Calculated properties

hybrid DFT (HSE06) run on BaPbO2 (P2_1/c, monoclinic) finished: computed least direct gap = 3.05 eV, computed band gap with spin-orbit coupling = 2.81 eV, computed least direct gap with spin-orbit coupling = 2.90 eV